DFT results

Calculations on AlZnCu2Sr2 [Ibam, no. 72] with DFT-r2SCAN yield a formation energy from the elements of -0.15 eV per atom.
With optB88-vdW, we obtain for Sc2C3N6 [C2/m, no. 12] (remark: doubtful: it includes the strain energy of another functional's geometry) a formation energy from the elements of -0.85 eV per atom.